RuVCoGa (space group F-43m) was studied in HSE06, where its unit cell volume (16 atoms) equals 204.9 Å³ and its volume per atom equals 12.80 Å³.
Within r²SCAN, PdAu4 (space group I4/m) is found to have a unit cell volume (Z = 2) of 169.9 Å³.
Within LAK, cubic Be-Zr-Ir-Al compound BeZrIrAl (space group P4̄3m) is found to have a unit-cell volume of 245.4 Å³ and a number of atoms in the cell of 16.
Within PET-MAD-S 1.6 (machine-learned potential), rhombohedral VSr₃AsO₈ (space group R3m) is found to have a unit-cell volume (hexagonal axes) of 545.7 Å³ and a number of formula units Z of 3.
V3CrO8 (space group C2/m) was studied in PET-OMat-S (machine-learned potential), where its conventional cell volume equals 246.9 Å³, its number of formula units Z equals 2 and its volume per atom equals 10.29 Å³.
rhombohedral Zn₆CdSe₂Te₅ (space group R3m) was studied in PBE, where its cell volume (hexagonal axes) equals 1206 Å³ and its number of formula units Z equals 3.
Within EAM (force field), trigonal Co-Ni-Ag compound Co₂NiAg₃ (space group P3m1) is found to have a unit cell volume of 86.00 Å³, a number of formula units Z of 1 and a volume per atom of 14.33 Å³.
tetragonal Zr-Pt-Ni compound ZrPt₂Ni (space group P4/mmm) was studied in LDA, where its unit cell volume equals 58.80 Å³ and its number of atoms in the cell equals 4.
Within PBE, cubic InGa₃N₄ (indium gallium nitride) (space group P4̄3m) is found to have a unit cell volume of 101.9 Å³ and a number of formula units Z of 1.
cubic Hf-Zr-Rh compound HfZrRh₄ (space group F4̄3m) was studied in r²SCAN, where its volume of the conventional unit cell equals 390.2 Å³ and its number of formula units Z equals 4.
Within r2SCAN+rVV10, orthorhombic Rb₄BrClF₂ (space group Imma) is found to have a unit cell volume of 917.1 Å³, a number of atoms in the cell of 32 and a volume per atom of 28.66 Å³.
Within r²SCAN, ZrSn2PtS8 (space group C2/m) is found to have a cell volume V (24 atoms) of 549.4 Å³.
Within r²SCAN, K2NaYP2 (space group P-4m2) is found to have a cell volume (6 atoms) of 172.6 Å³.
Within SevenNet-l3i5 (machine-learned potential), rhombohedral Au-Ag-Pb compound Au₃AgPb₄ (space group R3m) is found to have a cell volume V (hexagonal axes, 24 atoms) of 608.9 Å³ and a volume per atom of 25.37 Å³.
SmMg3Bi (space group P4/nmm) was studied in PBEsol, where its unit cell volume equals 251.2 Å³ and its number of atoms in the cell equals 10.
cubic AcH₂ (actinium hydride) (space group Fm3̄m) was studied in r²SCAN, where its volume of the unit cell (Z = 4) equals 207.4 Å³.